Simulation summary

According to r²SCAN, Sc3PtZn2 [P-3m1] has a bulk modulus of 103 GPa. At the r²SCAN level, Zn2Pd3O8 [C2/m] shows a bulk modulus of 148 GPa. At the r²SCAN level, magnesium metasilicate post-perovskite [Cmcm] shows a bulk modulus of 225 GPa. In experiments on it, the bulk modulus is 205.4 GPa (post-perovskite, zero-pressure value from equation-of-state fit to high-pressure data, laser-heated diamond anvil cell). At the r²SCAN level, NbFeCoGa [F-43m] shows a bulk modulus of 176 GPa. At the r²SCAN+rVV10 level, Be6BPO4N4 [P-42m] shows a bulk modulus of 255 GPa. At the r²SCAN level, MgPtAu2 [P4/mmm] shows a bulk modulus of 156 GPa. At the r²SCAN level, VMnCoPt [Pmmm] shows a bulk modulus of 163 GPa. According to r²SCAN, SnGeO4 [I41md] has a bulk modulus of 218 GPa.